DFT results

[DFT (r2SCAN)] Li₂ScNpSe₄ [P2/m]: cell volume (8 atoms) = 181.4 Å³
[DFT (r2SCAN)] Al₅GaSb₅As [P1]: cell volume = 338.0 Å³, number of atoms in the cell = 12
[DFT (r2SCAN)] NaMgAlS3 [C2/c]: cell volume = 505.6 Å³, number of atoms in the cell = 24, volume per atom = 21.07 Å³
[DFT (r2SCAN)] B20 RuGe [P2₁3]: cell volume (Z = 4) = 114.6 Å³, volume per atom = 14.32 Å³